Pd₄Sn [P2/m] | rev-vdW-DF2 | density of states within about 0.4 eV of the Fermi level 0.541 states/eV per atom